Mn3Fe in Immm / r²SCAN / plasma frequency 2.95 eV / rms Fermi velocity 2.35 ×10⁵ m/s / resistivity times mean free path 15.1 ×10⁻¹⁶ Ω m² / lowest plasma frequency 2.53 eV / highest plasma frequency 3.62 eV / resistivity times mean free path along best axis 10.8 ×10⁻¹⁶ Ω m²
KFeCr$_2$O$_7$(O$_2$) in P2$_1$/m / r2SCAN+U / nearest neighbours (O–O) 1.38 Å / nearest neighbours (Cr–O) 1.58 Å / nearest neighbours (Fe–O) 1.95 Å / nearest neighbours (K–O) 2.76 Å
double perovskite NaLaMgWO$_6$ in C2/m / r2SCAN shifted to the HSE06 gap / onset of direct absorption at 1 per μm 4.87 eV / computed onset above band gap 0.25 eV / onset of direct absorption at 10 per μm 5.22 eV / direct absorption at 589 nm 0.00 per μm / efficiency of an ideal solar cell 0.5 μm thick by direct absorption 0.0 %
HfPt$_9$Al$_2$ in P4/mmm / r²SCAN / computed band gap 0.00 eV
MgZrP$_2$ in R$\bar{3}$m / r²SCAN / absorption of a small sphere in water (400 to 700 nm) 15 μm²/μm³ / absorption of a small sphere in water (700 to 1350 nm) 2.6 μm²/μm³
Ba$_2$CeBe$_2$As$_4$ in C2/m / r2SCAN+rVV10 shifted to the HSE06 gap / refractive index at long wavelengths 3.40 / electronic permittivity 11.6 / refractive index at 589 nm 3.47 / birefringence at long wavelengths 0.287 / birefringence at 589 nm 0.562 / onset of direct absorption at 1 per μm 1.35 eV
Ho2SiO4S in Pbcm / r²SCAN (remark: 4f levels left out) / energy above hull 0.0 meV/atom / density 6.89 g/cm³; vs lab value: Ho2SiO4S (orthorhombic): density 6.77 g/cm³ (single crystal, from X-ray lattice parameters)
Pb2ZrTiO6 in R3m, interstitial Cr / HSE06 / zero phonon line (electron capture at charge +3) 1.98 eV / relaxation energy (electron capture at charge +3) 0.62 eV / mean phonon energy (electron capture at charge +3) 61 meV / classical barrier to nonradiative capture (electron capture at charge +3) 0.75 eV / emission peak if radiative (electron capture at charge +3) 1.36 eV / emission width at 300 K (electron capture at charge +3) 0.50 eV
In$_{11}$Se$_{16}$ in P$\bar{4}$m2 / r2SCAN+rVV10 / volume 26.9 Å³/atom
AgBi$_2$S$_3$Cl in P2$_1$/m / r²SCAN / rms displacement at 298 K (Ag, a) 0.186 Å / rms displacement at 298 K (Ag, b) 0.189 Å / rms displacement at 298 K (Ag, c) 0.184 Å / rms displacement at 298 K (Bi, a) 0.138 Å / rms displacement at 298 K (Bi, b) 0.118 Å / rms displacement at 298 K (Bi, c) 0.130 Å
Pt$_4$AlSi in P4/mmm / r²SCAN / mean Bader charge (Pt) -0.97 e / mean Bader charge (Al) 2.27 e / mean Bader charge (Si) 1.62 e
ordered CdSi$_{0.5}$Ge$_{0.5}$P$_{0.5}$Sb$_{0.5}$As in P1 / HSE06 / energy of formation -0.13 eV/atom